Calculated properties

compound  space group  method  magnetic moment [μB/formula unit]
VMo2S4Se2  P3m1  sX-LDA  1.00
TaAlPd3Se4  P-43m  r2SCAN  0.00